Computed values

r2SCAN with HSE06 band edges run on monoclinic Bi2PdZrO6 (C2), Zr-on-Pd antisite defect (Zr_Pd) (remark: further charges may be stable) finished: ZPL energy for hole capture by the +1 charge state = 1.76 eV, reorganisation energy λ for hole capture by a centre of charge +1 = 0.66 eV, vertical emission energy for radiative hole capture by the +1 state = 1.11 eV, emission FWHM at 300 K for hole capture in charge state +1 = 0.51 eV
the study of doping limits (r2SCAN+rVV10, against HSE06's band edges) run on tetragonal Ag2MgGeSe4 (I-4) finished: upper limit of the Fermi level under n-type doping, measured down from the CBM = 0.409 eV, p-type Fermi level limit above Ev = 0.30 eV
SevenNet-0 (machine-learned potential) run on ZnAlBTe4 (I-4) finished: modulus of rigidity (Hill average) = 12.74 GPa, Young's modulus (Voigt–Reuss–Hill average) = 33.69 GPa, c11 = 43.47 GPa, c12 = 22.65 GPa, c13 = 27.00 GPa, c33 = 44.14 GPa
HSE06 run on rhombohedral LiCmTe2 (R-3m) finished: calculated minimum direct energy gap = 1.85 eV, calculated band gap including spin-orbit coupling = 1.22 eV